Computed values

Calculations on hexagonal FeSe with MACE-MPA-0 (machine-learned potential) yield a unit cell volume of 64.12 Å³ and a number of formula units Z of 2. Calculations on ReNb2WSe8 [P-6m2] with GFN1-xTB (tight binding) yield a unit cell volume of 217.1 Å³, a number of atoms in the cell of 12 and a volume per atom of 18.09 Å³. With r²SCAN, we obtain for SrPdO3 [P6322] a unit cell volume (10 atoms) of 152.0 Å³. Calculations on Pd9CdIn2 [P-3m1] with HSE yield a unit cell volume of 192.4 Å³ and a number of atoms in the cell of 12. Calculations on CdZn2O3 [P3m1] with GGA-PBE yield a unit cell volume (Z = 1) of 82.93 Å³. Calculations on PbCdTe2 [Cm] with GGA-PBEsol yield a unit cell volume of 1204 Å³, a number of atoms in the cell of 32 and a volume per atom of 37.63 Å³. With SevenNet-0 (machine-learned potential), we obtain for Ru2Si [P63/mmc] a unit cell volume of 80.59 Å³ and a number of atoms in the cell of 6. With MACE-MPA-0 (machine-learned potential), we obtain for Nb5Co [P2/m] a unit cell volume (Z = 1) of 101.5 Å³ and a volume per atom of 16.91 Å³. Calculations on AgAuTa2S6 [C2/m] with MACE-MPA-0 (machine-learned potential) yield a unit cell volume (20 atoms) of 380.3 Å³. With r²SCAN, we obtain for CdPo [F-43m] a unit cell volume (8 atoms) of 309.2 Å³ and a volume per atom of 38.65 Å³. With HSE06+D3, we obtain for (CF4)(SF4) [Cmc21] a unit cell volume of 657.6 Å³, a number of formula units Z of 4 and a volume per atom of 16.44 Å³. With PET-OMat-S (machine-learned potential), we obtain for WMoSi4 [P4/mmm] a unit cell volume of 81.78 Å³ and a number of atoms in the cell of 6. With r²SCAN, we obtain for Tm3Rh8Sb4 [Fm-3m] a unit cell volume (120 atoms) of 2120 Å³. Calculations on CsRb2InBr4 [P2/m] with PET-MAD-S 1.6 (machine-learned potential) yield a unit cell volume (8 atoms) of 335.9 Å³ and a volume per atom of 41.98 Å³. With SevenNet-0 (machine-learned potential), we obtain for FeNiF6 [R-3] (remark: doubtful: it relaxed to a cell whose proportions differ from the given one's by over 8%) a unit cell volume (hexagonal axes, 24 atoms) of 345.7 Å³. Calculations on Ag4Bi [C2/m] with r2SCAN+SOC yield a unit cell volume (Z = 2) of 199.5 Å³.